Simulation summary

crystal, symmetry, theory, clamped-ion permittivity ε_∞ computed with the r2SCAN functional
Y2NF3, "P-4m2, no. 115", r²SCAN, 3.72